formula	space group	case	method	remark	result	measured
Hf2Pt3Cu	P4mm	-	r2SCAN meta-GGA	-	imaginary dielectric function ε2 (interband only) at 0.5 eV 23; imaginary dielectric function ε2 (interband only) at 0.75 eV 14; imaginary dielectric function ε2 (interband only) at 1 eV 16; imaginary dielectric function ε2 (interband only) at 1.25 eV 21; imaginary dielectric function ε2 (interband only) at 1.5 eV 9.7; imaginary dielectric function ε2 (interband only) at 2 eV 7.2	-
C₂₂H₄₄N₂O₄	P1̄, #2	-	r2SCAN+rVV10	-	stiffness coefficient c11 30.2 GPa; stiffness coefficient c12 7.4 GPa; stiffness coefficient c13 5.2 GPa; stiffness coefficient c22 29.9 GPa; stiffness coefficient c23 22.5 GPa; stiffness coefficient c33 26.6 GPa	-
La₂Ni₇Al₁₂	P6̄, #174	-	r2SCAN meta-GGA	-	plasma frequency 2.95 eV; rms Fermi velocity ⟨v_F²⟩^(1/2) 4.06 ×10⁵ m/s; figure of merit ρ0λ 23.8 ×10⁻¹⁶ Ω m²; ωp,min 1.80 eV; maximum Drude plasma frequency 4.43 eV; ρλ product along the best axis 11.1 ×10⁻¹⁶ Ω m²	-
HfGeO₄	Pmmm, #47	-	DFT (PBEsol)	-	ΔEf -2.52 eV atom⁻¹	-
LuSF	R3̄m, #166	mobile electrons	r2SCAN+SOC	-	highest power factor normalised by the relaxation time at 300 K 12 ×10¹⁰ W/(m K² s); highest power factor normalised by the relaxation time at 600 K 32 ×10¹⁰ W/(m K² s); highest power factor normalised by the relaxation time at 900 K 57 ×10¹⁰ W/(m K² s)	-
MgGe₄Te₂	R3̄m, #166	-	r2SCAN+rVV10	-	calculated electronic band gap 0.00 eV	-
Th₂(CN₂)N₂	I4/mmm, #139	-	r2SCAN meta-GGA	-	ΔEf -1.32 eV atom⁻¹	-
ScCo4Zn	F-43m	+4.5% uniaxial strain along [111]	r2SCAN meta-GGA	-	frequency of the lowest Γ-point optical mode (negative values denote imaginary frequencies) 114.1 cm-1	-
TiMoTaC₃	P3m1, #156	at p = 4 GPa	r2SCAN meta-GGA	-	ΔV/V0 -1.250 %	-
Ta₃ZrC₄	Pmmm, #47	-	HSE06 hybrid DFT	-	volume 11.4 Å^3/atom	-
(211) NaCl-type ScO surface	-	-	r2SCAN meta-GGA	-	surface energy per unit area 1.21 J m⁻²	-
KH₃N₃C₃O₃Cl	R3m, #160	-	DFT (PBEsol)	doubtful: it relaxed to a cell whose proportions differ from the given one's by over 8%	frequency of the lowest Γ-point optical mode (negative values denote imaginary frequencies) 36.61 cm-1; orientationally averaged electronic relative permittivity εr,∞ 2.180; n∞ (orientational average) 1.476; birefringence (ne − no) -0.222	-
Nb₂CrPd₉	P4/mmm, #123	-	r2SCAN meta-GGA	-	mean net atomic charge of Nb from Bader analysis 1.51 e; mean net atomic charge of Cr from Bader analysis 0.90 e; mean net atomic charge of Pd from Bader analysis -0.44 e	-
ZrF₄	C2/c, #15	-	r2SCAN meta-GGA	-	electronic dielectric constant 2.71; ionic dielectric constant 9.91; refr. index 1.65; Δn 0.056; sub-gap reflectivity R 0.060; electronic polarizability volume 5.32 Å³ per formula unit	refractive index = 1.59 (monoclinic, at 589 nm, single value)
monoclinic GeAs	-	-	r2SCAN+rVV10	-	stiffness coefficient c11 43.6 GPa; stiffness coefficient c12 32.3 GPa; stiffness coefficient c13 15.9 GPa; stiffness coefficient c22 137 GPa; stiffness coefficient c23 13.0 GPa; stiffness coefficient c33 102 GPa	-
CF₅NS₂	P1̄, #2	at p = 4 GPa	PBE0	-	calculated electronic band gap 5.00 eV	-